Task: estimate the DFT (r2SCAN) result for Ti$_{2}$Ta$_{5}$ (space group No. 12).
Answer: largest atomic moment 0.50 μB, magnetisation 0.00 T, size of the spin polarisation at Fermi level 0.00 % and lead of parallel spins over the best other order -12 meV per magnetic atom

Q: What does r2SCAN+U give for Sr$_{2}$Pb$_{2}$CuFeO$_{6}$ (space group No. 30)?
A: The electrons per atom (filled shells, Fe 3d) is 5.7, the band centre from the valence band top (filled shells, Fe 3d) is -5.86 eV, the electrons per atom (filled shells, O 2p) is 5.2 and the band centre from the valence band top (filled shells, O 2p) is -3.01 eV.

Q: What does DFT (PBEsol) give for MnOsSi2 (space group P21)?
A: The magnetic moment is 0.21 μB/atom.

Task: estimate the DFT (r2SCAN) result for TiFe$_{2}$Pd$_{8}$ (space group No. 12).
Answer: resistivity times mean free path along worst axis 24.0 ×10⁻¹⁶ Ω m² and spin polarisation of current 26 %

Q: What does DFT (r2SCAN) give for CaMg$_{6}$ZnO$_{8}$ (space group No. 123)?
A: The vibrational free energy (50 K) is 66 meV/atom, the vibrational free energy (100 K) is 65 meV/atom, the vibrational free energy (200 K) is 59 meV/atom, the vibrational free energy (298 K) is 46 meV/atom, the vibrational free energy (600 K) is -32 meV/atom and the vibrational free energy (1000 K) is -190 meV/atom.

Task: estimate the DFT (r2SCAN) result for Hf$_{4}$Ni$_{2}$Ga$_{5}$ (space group No. 10).
Answer: absorption of a small sphere in water (400 to 700 nm) 12 μm²/μm³ and absorption of a small sphere in water (700 to 1350 nm) 5.2 μm²/μm³

Task: estimate the DFT (r2SCAN) result for Ta$_{2}$Nb$_{3}$Mo$_{4}$ (space group No. 164).
Answer: states at Fermi level with spin-orbit coupling 0.62 per eV per atom

Q: What does DFT (r2SCAN) give for Tl2URu3O12 (space group P1)?
A: The energy above hull is 69 meV/atom, the cohesive energy is 4.96 eV/atom, the density is 6.77 g/cm³ and the formation energy with spin-orbit coupling is -1.483 eV/atom.

Q: What does rVV10 give for 1T-CrTe$_{2}$?
A: The lowest optical phonon at the zone centre (negative if imaginary) is 98.67 cm⁻¹.

Q: What does r2SCAN+rVV10 give for a SrZnF$_{4}$(112) (I4$_{1}$/a)/YOF(01-12) (R-3m) junction?
A: The work of separation is 1.50 J/m², the shortest distance across is 1.93 Å and the interface dipole is 0.42 eV.

Task: estimate the DFT (r2SCAN) result for HfZrO4 (space group P21).
Answer: rms displacement at 298 K (O, a) 0.069 Å, rms displacement at 298 K (O, b) 0.072 Å and rms displacement at 298 K (O, c) 0.068 Å

Q: What does DFT (r2SCAN) give for MgTeO4 (space group Pnc2)?
A: The mean Bader charge (Mg) is 1.78 e, the mean Bader charge (Te) is 3.45 e and the mean Bader charge (O) is -1.31 e.